Q: What does DFT (r2SCAN) give for the yttrium aluminum antimonide Y10Al3Sb3 [P-62m, No. 189]?
A: The Y 4d electron count per atom (filled states) is 2.0, the barycentre of the filled part of the Y 4d band referenced to the Fermi energy is -1.58 eV, the Al 3p electron count per atom (filled states) is 2.6, the barycentre of the filled part of the Al 3p band referenced to the Fermi energy is -1.27 eV, the Sb 5s electron count per atom (filled states) is 1.5 and the barycentre of the filled part of the Sb 5s band referenced to the Fermi energy is -9.89 eV.

Q: What does DFT (r2SCAN) give for the cobalt nickel boride CoNiB [Fdd2, No. 43]?
A: The Co 3d electron count per atom (filled states) is 7.9, the barycentre of the filled part of the Co 3d band referenced to the Fermi energy is -2.20 eV, the Ni 3d electron count per atom (filled states) is 8.8, the barycentre of the filled part of the Ni 3d band referenced to the Fermi energy is -1.99 eV, the B 2p electron count per atom (filled states) is 2.7 and the barycentre of the filled part of the B 2p band referenced to the Fermi energy is -4.39 eV.

Q: What does DFT (r2SCAN) give for TaGa2Al [I-4m2]?
A: The Ta 5d electron count per atom (filled states) is 4.4, the barycentre of the filled part of the Ta 5d band referenced to the Fermi energy is -2.80 eV, the Ga 4s electron count per atom (filled states) is 1.0, the barycentre of the filled part of the Ga 4s band referenced to the Fermi energy is -7.32 eV, the Ga 4p electron count per atom (filled states) is 2.1 and the barycentre of the filled part of the Ga 4p band referenced to the Fermi energy is -4.62 eV.

Q: What does DFT (r2SCAN) give for ZrRhSn [P-62m]?
A: The Sn 5p electron count per atom (filled states) is 2.9 and the barycentre of the filled part of the Sn 5p band referenced to the Fermi energy is -3.54 eV.

Q: What does DFT (r2SCAN) give for the barium cerium thorium nitride Ba2CeThN4 [P2/m, No. 10]?
A: The Th 6d electron count per atom (filled states) is 1.9, the occupied Th 6d band centre relative to the VBM is -2.03 eV, the Th 5f electron count per atom (filled states) is 0.6, the occupied Th 5f band centre relative to the VBM is -1.20 eV, the N 2p electron count per atom (filled states) is 4.2 and the occupied N 2p band centre relative to the VBM is -1.43 eV.

Task: estimate the r²SCAN+U result for the magnesium niobium vanadium oxide MgNb4VO12 [P1, No. 1].
Answer: Nb 4d electron count per atom (filled states) 2.5, occupied Nb 4d band centre relative to the VBM -6.11 eV, V 3d electron count per atom (filled states) 3.4, occupied V 3d band centre relative to the VBM -1.33 eV, O 2p electron count per atom (filled states) 4.9 and occupied O 2p band centre relative to the VBM -4.84 eV

Task: estimate the DFT (r2SCAN) result for the rhodium tin phosphide Rh2SnP [Pmmn, No. 59].
Answer: Rh 4d electron count per atom (filled states) 8.2, barycentre of the filled part of the Rh 4d band referenced to the Fermi energy -3.43 eV, Sn 5s electron count per atom (filled states) 1.4, barycentre of the filled part of the Sn 5s band referenced to the Fermi energy -7.98 eV, Sn 5p electron count per atom (filled states) 2.5 and barycentre of the filled part of the Sn 5p band referenced to the Fermi energy -3.71 eV

Q: What does DFT (r2SCAN) give for Ti9Zn2Ga intermetallic [P4/mmm, No. 123]?
A: The Ga 4p electron count per atom (filled states) is 2.8 and the barycentre of the filled part of the Ga 4p band referenced to the Fermi energy is -2.56 eV.